Computed values

When AlNbO4 [P2/c] is calculated with BLYP, the V/N is 10.7 A^3/atom.